crystal & symmetry & case & theory & calculated band gap [eV] \\
\hline
AuK$_3$Se$_2$ & R-3c & - & r2SCAN+rVV10 & 2.53 \\
BrCl$_4$NaPa & C2/m & - & HSE & 3.05 \\
Ru-1212 (Ru-1212) & P4/mbm & - & HSE & 0.00 \\
Na2LiRhCl6 & R3 & -0.8% uniaxial strain along [0001] & DD-r2SCANH & 5.62 \\